Fe-B-P-Co glass (10 at.% B, 10 at.% P and 5 at.% Co, balance Fe) was studied in DFT-r2SCAN (remark: a learned potential made the glass; this method failed its lab check), where its phonon thermal conductivity at 300 K equals 0.91 W/(m·K).